Computed values

In2Se3 [R3m] / r²SCAN / unit-cell volume (hexagonal axes): 424.8 Å³ / number of formula units Z: 3
Sc3C2Cl [P-3m1] / r²SCAN / cell volume V: 90.18 Å³ / number of atoms in the cell: 6 / volume per atom: 15.03 Å³
Pd2Te [P6_3/mmc] / HSE / unit cell volume (Z = 2): 115.6 Å³
W / CHGNet 0.3.0 (machine-learned potential) / unit cell volume (2 atoms): 32.32 Å³
VCr2Si [Fm-3m] / r²SCAN / cell volume (16 atoms): 197.8 Å³
chalcopyrite MgGeP2 / HSE / unit cell volume: 352.6 Å³ / number of formula units Z: 4 / volume per atom: 22.04 Å³
InGa3Sb4 [P-43m] / rev-vdW-DF2 / unit-cell volume: 254.1 Å³ / number of formula units Z: 1
layered perovskite Rb2MgF4 / r²SCAN / unit cell volume (14 atoms): 226.5 Å³
Sn2BAs [Cmcm] / HSE / conventional cell volume (16 atoms): 326.2 Å³
Fe6CoPd [Amm2] / EAM (force field) / unit cell volume (16 atoms): 191.0 Å³
TaC [P63mc] / GGA-PBEsol / volume of the conventional unit cell: 110.0 Å³ / number of formula units Z: 4 / volume per atom: 13.75 Å³
HfCu2Al [P6_3/mmc] / PET-OMat-S (machine-learned potential) / cell volume V: 121.7 Å³ / number of formula units Z: 2
CoCuAgAl3 [I4/mmm] / PET-OMat-S (machine-learned potential) / unit cell volume (24 atoms): 329.5 Å³ / volume per atom: 13.73 Å³
rock-salt BaO [Fm-3m] / r²SCAN / volume of the unit cell (8 atoms): 170.4 Å³
LaYTa2O8 [C2] / MACE-MPA-0+D3(BJ) (machine-learned potential) / cell volume: 314.0 Å³ / number of formula units Z: 2 / volume per atom: 13.08 Å³
Rb4PtSi2O7 [P-1] / r²SCAN / volume of the conventional unit cell (14 atoms): 265.7 Å³
Ge7Sn [P3m1] / GGA-PBEsol / unit-cell volume: 194.0 Å³ / number of formula units Z: 1 / volume per atom: 24.26 Å³
Zr2HS3Br3 [Cm] / r2SCAN+rVV10 / volume of the unit cell: 448.6 Å³ / number of formula units Z: 2 / volume per atom: 24.92 Å³
Hg3CdIn3Ga3Sn4P14 [C2] / r2SCAN+rVV10 / cell volume V (56 atoms): 1344 Å³
Sc3InGa2Al4Sb10 [C2] / HSE / cell volume: 1267 Å³ / number of formula units Z: 2
Cs2Au2Cd [Immm] / r2SCAN+rVV10 / unit cell volume: 327.5 Å³ / number of formula units Z: 2
CoIr [P4/mmm] / r²SCAN (remark: doubtful) / unit-cell volume: 25.95 Å³ / number of atoms in the cell: 2 / volume per atom: 12.98 Å³
Gd2OsSi3 [P6_3/mmc] / PBE+U / unit cell volume: 472.3 Å³ / number of formula units Z: 4
Cd4ZnSeTe4 [R3m] / PET-OMat-S (machine-learned potential) / cell volume V (hexagonal axes): 1009 Å³ / number of formula units Z: 3
4H-SiC / GGA-PBEsol / cell volume V (Z = 4): 82.63 Å³
SrCu2Se2 [P-3m1] / HISS+SOC / cell volume V (5 atoms): 107.0 Å³ / volume per atom: 21.40 Å³
Cu12Ti4SiO16 [I23] / HSE / cell volume V (Z = 2): 1292 Å³
Ag2InAlSe4 [I-4] / GGA-PBEsol / volume of the conventional unit cell (16 atoms): 410.5 Å³
La2O2Br [I4/mmm] / r2SCAN+D3 / unit-cell volume: 216.4 Å³ / number of formula units Z: 2
WC-type MoN [P-6m2] / PBE+D2 / unit-cell volume (Z = 1): 19.85 Å³ / volume per atom: 9.923 Å³
NiCuAl2 [Fm-3m] / PET-OMat-S (machine-learned potential) / cell volume: 200.3 Å³ / number of atoms in the cell: 16 / volume per atom: 12.52 Å³
Rb2CuVO4 [Pnma] / r²SCAN / cell volume V: 599.7 Å³ / number of formula units Z: 4 / volume per atom: 18.74 Å³